Simulation summary

We ran r²SCAN+U+rVV10 on Cl3CoLi in #161 and found that its unit-cell volume (hexagonal axes, Z = 6) is 560.1 Å³.
When AlO6Sr2V in #225 is calculated with CHGNet 0.3.0 (machine-learned potential), the volume of the conventional unit cell (Z = 4) is 453.4 Å³.
We ran BEEF-vdW on Ti2SSeTe2 in R3m and found that its cell volume V (hexagonal axes) is 463.6 Å³ and its number of atoms in the cell is 18.
When CdO6Pt3 in #65 is calculated with DFT-r2SCAN, the conventional cell volume (Z = 2) is 234.8 Å³ and the volume per atom is 11.74 Å³.